Calculated properties

Within r2SCAN, Cd2CaO3 in Immm is found to have a magnetic moment per formula unit of 0.00 μB.